DFT results

Formula, Symmetry, Functional, Remark, Net magnetic moment [μB/formula unit]
trigonal Ti₃₀WMo₆N₃₉, P-31m, DFT (PBEsol), -, 0.00
tetragonal SrBeO₂, I-42d, r2SCAN meta-GGA, -, 0.00
Li3Cd2SiAs, P-4m2, r2SCAN meta-GGA, -, 0.00
Cs2FeSbS4, C2, r2SCAN+rVV10, -, 0.00
monoclinic Mo₂OF₈, C2/m, r2SCAN+U+rVV10, -, 2.00
cubic NiFe, Pm-3m, DFT-LDA, -, 3.37
tetragonal Y₂PdMn₃Sn₄, P-4m2, HSE06 hybrid DFT, another spin order may be lower, 13.43
hexagonal SnFe₃Ge₂, P6/mmm, BEEF-vdW, other calculations of this phase find no net moment, 5.07
Sc6Ga2C, P4/mmm, r2SCAN meta-GGA, -, 1.83
SrPb3S4, Pm-3m, r2SCAN+rVV10, -, 0.00
1T'-TaTe₂, C2/m, r2SCAN meta-GGA, -, 0.00
rhombohedral CaFe₂HfO₆, R3, r2SCAN meta-GGA, not the ground state, 10.0
trigonal CdThBr₆, P-31c, r2SCAN+rVV10, -, 0.00
orthorhombic TiTaB₂, Pmc2₁, r2SCAN meta-GGA, -, 0.00
monoclinic KSbO₂, C2/c, r2SCAN+rVV10, -, 0.00
Ti3NiC, Cmcm, r2SCAN meta-GGA, -, 0.00
tetragonal MgOs₂P₂, I4/mmm, r2SCAN meta-GGA, -, 0.00
hexagonal YFe₃GaB, P6/mmm, r2SCAN meta-GGA, -, 0.00
Ag2TcCl6, P-31m, r2SCAN+rVV10, -, 0.00
monoclinic HfTi₇MnB₁₈, C2, r2SCAN meta-GGA, -, 3.44
tetragonal CaLaBi, I4/mmm, r2SCAN+rVV10, -, 0.00
tetragonal YSn₄, I4/m, r2SCAN meta-GGA, -, 0.00
Na2Rh3CuB4, C222, r2SCAN meta-GGA, -, 0.00
monoclinic (NO₂)IrF₆, P2/m, r2SCAN+rVV10, -, 0.00